vdW-DF3-opt2 gives trigonal GST147 an enthalpy of formation of -0.11 eV atom⁻¹. When it is measured, the formation enthalpy is -135.32 kJ/mol, or -0.11687 eV/atom (layered tetradymite-like, 298 K, silver-saturated, extrapolated from 455-505 K, EMF of galvanic cells). LDA gives Ti8C4NO3 (R-3m, No. 166) (remark: doubtful: it includes the strain energy of another functional's geometry) an enthalpy of formation of -1.90 eV atom⁻¹. r²SCAN predicts that Ga2ZnCa (Cmcm, No. 63) has an enthalpy of formation of -0.41 eV atom⁻¹. r²SCAN predicts that Pt4MnMg3 (Pmma, No. 51) has an enthalpy of formation of -0.83 eV atom⁻¹. r2SCAN+rVV10 gives Sr3CaNi2 (C2/m) an enthalpy of formation of 0.01 eV atom⁻¹. r2SCAN+rVV10 predicts that Pa3ScNa4Se8 (R-3m, No. 166) has an enthalpy of formation of -1.58 eV atom⁻¹. r2SCAN+rVV10 predicts that Sc3Te2S2 (C2/m, No. 12) has an enthalpy of formation of -1.81 eV atom⁻¹. GGA-PBE predicts that YCo3Si2 (Imma) has an enthalpy of formation of -0.72 eV atom⁻¹. HSE06+D3 gives orthorhombic gadolinium scandium oxide an enthalpy of formation of -3.76 eV atom⁻¹. PET-OMat-S (machine-learned potential) predicts that Co2PtGeSi2 (Amm2, No. 38) has an enthalpy of formation of -0.32 eV atom⁻¹. r²SCAN predicts that V5Ge3 (P4/mmm, No. 123) has an enthalpy of formation of -0.15 eV atom⁻¹. In the lab, V5Ge3 (tetragonal, I4/mcm) shows a formation enthalpy of -0.4299 eV/atom (298 K). r2SCAN+U predicts that Li2CeCoO4 (I-42m) has an enthalpy of formation of -2.41 eV atom⁻¹.